First-principles data

When CuSr2 (I4/mmm, tetragonal) is calculated with rMS-RPBEl, the unit cell volume is 221.9 Å³, the number of formula units Z is 2 and the volume per atom is 36.99 Å³. When GeNiSiTi (Pmn2_1, orthorhombic) is calculated with PET-OMat-S (machine-learned potential), the unit cell volume (Z = 2) is 111.0 Å³ and the volume per atom is 13.88 Å³. When Ca2O4Pb (Pbam, orthorhombic) is calculated with SevenNet-0 (machine-learned potential), the unit cell volume is 200.3 Å³, the number of formula units Z is 2 and the volume per atom is 14.31 Å³. We ran r²SCAN on Ni4P4Zr5 (I4/m, tetragonal) and found that its unit cell volume is 384.8 Å³ and its number of formula units Z is 2.